Simulation summary

We ran r2SCAN+rVV10 on Hg₃TaF₆ [P3̄1m] and found that its volume of the unit cell (10 atoms) is 163.9 Å³ and its volume per atom is 16.39 Å³. When HfMo₂N₃ [Cm] is calculated with GGA-PBEsol, the volume of the unit cell is 249.9 Å³ and the number of atoms in the cell is 24.